First-principles data

Compound & Symmetry & Case & Theory & Remark & Result \\
\hline
Np2LiRbTe4 & Cmcm, #63 & - & r2SCAN+rVV10 & - & size of the spin moment per neptunium atom with spin-orbit interaction included 3.70 μB \\
Cd5SeS4 & R3m & S vacancy, site 3a at 0 0 0.25, in the growth that favours it most & r2SCAN+rVV10 with HSE06 band edges & further charges may be stable & formation energy at the VBM for charge state +2 -0.32 eV; formation energy at the VBM for charge state 0 1.28 eV \\
CrMn3LiO8 & R3m, #160 & - & r2SCAN+U shifted to the HSE06 gap & - & calculated excess of the optical onset over the energy gap 0.03 eV; direct absorption edge (α = 10 μm⁻¹) 3.04 eV; α at 589 nm (direct transitions only) 0.00 per μm; theoretical maximum power conversion efficiency of a 0.5 μm thick solar cell from direct absorption 10.2 % \\
SnSc4SiC2 & P-6m2, #187 & - & r²SCAN & - & interband part of Im ε(ω) at a photon energy of 0.5 eV 6.7; interband part of Im ε(ω) at a photon energy of 0.75 eV 3.5; interband part of Im ε(ω) at a photon energy of 1 eV 4.6; interband part of Im ε(ω) at a photon energy of 1.25 eV 16; interband part of Im ε(ω) at a photon energy of 1.5 eV 24; interband part of Im ε(ω) at a photon energy of 2 eV 18 \\